First-principles data

formula, space group, method, energy above the ground-state hull [meV atom⁻¹], E_coh [eV/atom], DOS at the Fermi level [per eV per atom], Sommerfeld constant without mass enhancement [mJ/(mol K²)], theoretical density [g/cm³]
Ru2Ba2Ge2N, C2/m, r2SCAN meta-GGA, 0.0, 4.79, 0.39, 6.44, 6.70